Computed values

chalcomenite (CuSeO$_{3}$·2H$_{2}$O) by r2SCAN and HSE06 (remark: signs depend on the cell's orientation) → piezoelectric tensor component e$_{14}$ 0.00 C/m2, piezoelectric tensor component e$_{25}$ -0.02 C/m2, piezoelectric tensor component e$_{36}$ -0.24 C/m2
BaGa$_{2}$SiSe$_{6}$ (space group P1, #1) by r2SCAN+rVV10 and r2SCAN (remark: signs depend on the cell's orientation) → piezoelectric tensor component e$_{21}$ -0.01 C/m2, piezoelectric tensor component e$_{22}$ -0.29 C/m2, piezoelectric tensor component e$_{23}$ -0.13 C/m2, piezoelectric tensor component e$_{24}$ -0.13 C/m2, piezoelectric tensor component e$_{25}$ -0.13 C/m2, piezoelectric tensor component e$_{26}$ -0.07 C/m2
Ba$_{3}$SnS$_{4}$ (space group Pmm2, #25) by r2SCAN+rVV10 and r2SCAN (remark: signs depend on the cell's orientation) → piezoelectric tensor component e$_{15}$ 0.21 C/m2, piezoelectric tensor component e$_{24}$ -1.61 C/m2, piezoelectric tensor component e$_{31}$ 0.08 C/m2, piezoelectric tensor component e$_{32}$ -1.03 C/m2, piezoelectric tensor component e$_{33}$ -0.04 C/m2
Ag$_{2}$HgGeSeS$_{3}$ (space group Cm, #8) by DFT-r2SCAN (remark: signs depend on the cell's orientation) → piezoelectric tensor component e$_{31}$ 0.19 C/m2, piezoelectric tensor component e$_{32}$ -0.08 C/m2, piezoelectric tensor component e$_{33}$ 0.04 C/m2, piezoelectric tensor component e$_{35}$ 0.01 C/m2
YBiCu2O2Se2 (space group P4mm) by DFT-r2SCAN (remark: signs depend on the cell's orientation) → piezoelectric tensor component e$_{15}$ -0.81 C/m2, piezoelectric tensor component e$_{31}$ 0.23 C/m2, piezoelectric tensor component e$_{33}$ -0.14 C/m2
BaBS3 (space group P1) by r2SCAN+rVV10 and r2SCAN (remark: signs depend on the cell's orientation) → piezoelectric tensor component e$_{11}$ -0.05 C/m2, piezoelectric tensor component e$_{12}$ 0.06 C/m2, piezoelectric tensor component e$_{13}$ -0.03 C/m2, piezoelectric tensor component e$_{14}$ -0.14 C/m2, piezoelectric tensor component e$_{15}$ 0.01 C/m2, piezoelectric tensor component e$_{16}$ 0.09 C/m2
wurtzite-derived Mg$_{2}$SbN$_{3}$ by DFT-r2SCAN (remark: signs depend on the cell's orientation) → piezoelectric tensor component e$_{15}$ -0.31 C/m2, piezoelectric tensor component e$_{24}$ -0.28 C/m2, piezoelectric tensor component e$_{31}$ -0.53 C/m2, piezoelectric tensor component e$_{32}$ -0.58 C/m2, piezoelectric tensor component e$_{33}$ 1.39 C/m2
NaCaSiO$_{3}$(OH) (space group P2$_{1}$, #4) by DFT-r2SCAN (remark: signs depend on the cell's orientation) → piezoelectric tensor component e$_{14}$ 0.05 C/m2, piezoelectric tensor component e$_{16}$ 0.00 C/m2, piezoelectric tensor component e$_{21}$ 0.10 C/m2, piezoelectric tensor component e$_{22}$ 0.04 C/m2, piezoelectric tensor component e$_{23}$ 0.09 C/m2, piezoelectric tensor component e$_{25}$ 0.06 C/m2
zirconium oxide (ZrO$_{2}$) (space group Pca2$_{1}$, #29) by DFT-r2SCAN (remark: signs depend on the cell's orientation) → piezoelectric tensor component e$_{15}$ 0.30 C/m2, piezoelectric tensor component e$_{24}$ -0.75 C/m2, piezoelectric tensor component e$_{31}$ 1.95 C/m2, piezoelectric tensor component e$_{32}$ 1.91 C/m2, piezoelectric tensor component e$_{33}$ 1.49 C/m2
zinc indium telluride (ZnIn$_{2}$Te$_{4}$) (space group I-42m, #121) by r2SCAN+rVV10 and r2SCAN (remark: signs depend on the cell's orientation) → piezoelectric tensor component e$_{14}$ -0.14 C/m2, piezoelectric tensor component e$_{36}$ -0.18 C/m2
Hf$_{2}$Pt$_{2}$GaSb (space group I-42d, #122) by DFT-r2SCAN (remark: signs depend on the cell's orientation) → piezoelectric tensor component e$_{14}$ -0.24 C/m2, piezoelectric tensor component e$_{36}$ -0.20 C/m2
Na$_{2}$NiO$_{2}$ (space group Cmc2$_{1}$, #36) by r2SCAN+U (remark: signs depend on the cell's orientation) → piezoelectric tensor component e$_{15}$ -0.15 C/m2, piezoelectric tensor component e$_{24}$ -0.09 C/m2, piezoelectric tensor component e$_{31}$ 0.07 C/m2, piezoelectric tensor component e$_{32}$ 0.27 C/m2, piezoelectric tensor component e$_{33}$ -0.20 C/m2
SbPS (space group P1, #1) by r2SCAN+rVV10 and r2SCAN (remark: signs depend on the cell's orientation) → piezoelectric tensor component e$_{31}$ -0.10 C/m2, piezoelectric tensor component e$_{32}$ 0.08 C/m2, piezoelectric tensor component e$_{33}$ 0.49 C/m2, piezoelectric tensor component e$_{34}$ -0.05 C/m2, piezoelectric tensor component e$_{35}$ -0.08 C/m2, piezoelectric tensor component e$_{36}$ 0.03 C/m2
SrGaGeH (space group P3m1, #156) by DFT-r2SCAN (remark: signs depend on the cell's orientation) → piezoelectric tensor component e$_{15}$ 0.21 C/m2, piezoelectric tensor component e$_{22}$ 0.19 C/m2, piezoelectric tensor component e$_{31}$ -0.29 C/m2, piezoelectric tensor component e$_{33}$ 0.02 C/m2
Na(CH4ON2)Cl·H2O (space group C2) by r2SCAN+rVV10 and r2SCAN (remark: signs depend on the cell's orientation) → piezoelectric tensor component e$_{34}$ 0.02 C/m2, piezoelectric tensor component e$_{36}$ 0.04 C/m2
ordered Mg$_{0.5}$Cd$_{0.5}$Te (space group Cm, #8) by r2SCAN+rVV10 and r2SCAN (remark: signs depend on the cell's orientation) → piezoelectric tensor component e$_{31}$ -0.06 C/m2, piezoelectric tensor component e$_{32}$ 0.12 C/m2, piezoelectric tensor component e$_{33}$ -0.07 C/m2, piezoelectric tensor component e$_{35}$ 0.08 C/m2
Pb3GeO5 (space group P21) by DFT-r2SCAN (remark: signs depend on the cell's orientation) → piezoelectric tensor component e$_{14}$ -0.09 C/m2, piezoelectric tensor component e$_{16}$ -0.17 C/m2, piezoelectric tensor component e$_{21}$ -0.19 C/m2, piezoelectric tensor component e$_{22}$ -0.47 C/m2, piezoelectric tensor component e$_{23}$ 0.03 C/m2, piezoelectric tensor component e$_{25}$ 0.03 C/m2
TeSe (space group P1, #1) by r2SCAN+rVV10 and r2SCAN (remark: signs depend on the cell's orientation) → piezoelectric tensor component e$_{11}$ -1.54 C/m2, piezoelectric tensor component e$_{12}$ 0.54 C/m2, piezoelectric tensor component e$_{13}$ -0.31 C/m2, piezoelectric tensor component e$_{14}$ -0.32 C/m2, piezoelectric tensor component e$_{15}$ 0.07 C/m2, piezoelectric tensor component e$_{16}$ 0.11 C/m2
Ag$_{2}$ZnSiS$_{4}$ (space group Pmn2$_{1}$, #31) by DFT-r2SCAN (remark: signs depend on the cell's orientation) → piezoelectric tensor component e$_{15}$ -0.14 C/m2, piezoelectric tensor component e$_{24}$ -0.22 C/m2, piezoelectric tensor component e$_{31}$ -0.10 C/m2, piezoelectric tensor component e$_{32}$ -0.21 C/m2, piezoelectric tensor component e$_{33}$ 0.33 C/m2
SrBr2·6H2O (space group P321) by r2SCAN+rVV10 and r2SCAN (remark: signs depend on the cell's orientation) → piezoelectric tensor component e$_{11}$ 0.01 C/m2, piezoelectric tensor component e$_{14}$ -0.03 C/m2
Cu$_{4}$HfS$_{4}$ (space group I-42m, #121) by DFT-r2SCAN (remark: signs depend on the cell's orientation) → piezoelectric tensor component e$_{14}$ 0.00 C/m2, piezoelectric tensor component e$_{36}$ -0.12 C/m2
SnV$_{3}$O$_{9}$ (space group Cc, #9) by r2SCAN+U and HSE06 (remark: signs depend on the cell's orientation) → piezoelectric tensor component e$_{11}$ -0.11 C/m2, piezoelectric tensor component e$_{12}$ -0.03 C/m2, piezoelectric tensor component e$_{13}$ -0.03 C/m2, piezoelectric tensor component e$_{15}$ -0.01 C/m2, piezoelectric tensor component e$_{24}$ 0.00 C/m2, piezoelectric tensor component e$_{26}$ 0.03 C/m2
Ca$_{4}$DyO(BO$_{3}$)$_{3}$ (space group Cm, #8) by DFT-r2SCAN (remark: signs depend on the cell's orientation) → piezoelectric tensor component e$_{31}$ 0.37 C/m2, piezoelectric tensor component e$_{32}$ 0.54 C/m2, piezoelectric tensor component e$_{33}$ -0.17 C/m2, piezoelectric tensor component e$_{35}$ -0.10 C/m2
ordered Sn$_{0.5}$Ge$_{0.5}$O$_{2}$ (space group I4$_{1}$md, #109) by DFT-r2SCAN (remark: signs depend on the cell's orientation) → piezoelectric tensor component e$_{15}$ 0.13 C/m2, piezoelectric tensor component e$_{31}$ 0.10 C/m2, piezoelectric tensor component e$_{33}$ -0.10 C/m2
Pb4Zr3TiO12 (space group P1) by DFT-r2SCAN (remark: signs depend on the cell's orientation) → piezoelectric tensor component e$_{11}$ 1.25 C/m2, piezoelectric tensor component e$_{12}$ -0.09 C/m2, piezoelectric tensor component e$_{13}$ -0.27 C/m2, piezoelectric tensor component e$_{14}$ 0.83 C/m2, piezoelectric tensor component e$_{15}$ -5.77 C/m2, piezoelectric tensor component e$_{16}$ 5.88 C/m2
Ba$_{2}$MgSbAs (space group Cmc2$_{1}$, #36) by r2SCAN+rVV10 and r2SCAN (remark: signs depend on the cell's orientation) → piezoelectric tensor component e$_{15}$ -0.10 C/m2, piezoelectric tensor component e$_{24}$ -0.32 C/m2, piezoelectric tensor component e$_{31}$ -0.03 C/m2, piezoelectric tensor component e$_{32}$ -0.48 C/m2, piezoelectric tensor component e$_{33}$ 0.73 C/m2
SrSiTeO$_{6}$ (space group P312, #149) by DFT-r2SCAN (remark: signs depend on the cell's orientation) → piezoelectric tensor component e$_{14}$ -0.13 C/m2, piezoelectric tensor component e$_{22}$ -0.21 C/m2
Cu$_{2}$SiSe$_{2}$S (space group Cmc2$_{1}$, #36) by DFT-r2SCAN (remark: signs depend on the cell's orientation) → piezoelectric tensor component e$_{15}$ -0.02 C/m2, piezoelectric tensor component e$_{24}$ 0.09 C/m2, piezoelectric tensor component e$_{31}$ -0.03 C/m2, piezoelectric tensor component e$_{32}$ -0.14 C/m2, piezoelectric tensor component e$_{33}$ -0.31 C/m2
wurtzite cuprous iodide by r2SCAN+rVV10 and r2SCAN (remark: signs depend on the cell's orientation) → piezoelectric tensor component e$_{15}$ -0.04 C/m2, piezoelectric tensor component e$_{31}$ -0.08 C/m2, piezoelectric tensor component e$_{33}$ 0.10 C/m2
Zn$_{3}$Te$_{2}$Se (space group Cc, #9) by r2SCAN+rVV10 and r2SCAN (remark: signs depend on the cell's orientation) → piezoelectric tensor component e$_{31}$ -0.01 C/m2, piezoelectric tensor component e$_{32}$ -0.01 C/m2, piezoelectric tensor component e$_{33}$ 0.05 C/m2, piezoelectric tensor component e$_{35}$ 0.00 C/m2
Li$_{2}$SO$_{4}$·H$_{2}$O (space group P2$_{1}$, #4) by DFT-r2SCAN (remark: signs depend on the cell's orientation) → piezoelectric tensor component e$_{34}$ 0.14 C/m2, piezoelectric tensor component e$_{36}$ -0.02 C/m2
Be4Te3Se (space group P-4m2) by DFT-r2SCAN (remark: signs depend on the cell's orientation) → piezoelectric tensor component e$_{15}$ -0.27 C/m2, piezoelectric tensor component e$_{31}$ -0.27 C/m2